At the r2SCAN+rVV10 level, Heusler Pd₂TiAl (Fm3̄m, no. 225) shows a heat of formation of -0.77 eV per atom. At the PBEsol level, NbSiC₂ (P3m1, no. 156) shows a heat of formation of 0.14 eV per atom. At the r2SCAN level, SmNiBi₂ (P4/nmm, no. 129) shows a heat of formation of -0.55 eV per atom. According to r2SCAN, Be₂(BF₄)F₃ (C2, no. 5) has a heat of formation of -3.29 eV per atom. At the r2SCAN level, TaV₂C₂ (P6₃/mmc, no. 194) (spin polarisation off) shows a heat of formation of -0.54 eV per atom. At the r2SCAN+rVV10 level, Mn₂CrO₆ (C2/m, no. 12) shows a heat of formation of -2.12 eV per atom. According to PBE, TiW₂N₃ (P6̄m2, no. 187) has a heat of formation of -0.92 eV per atom. At the r2SCAN+rVV10 level, RbNaTe (P4/nmm) shows a heat of formation of -1.21 eV per atom.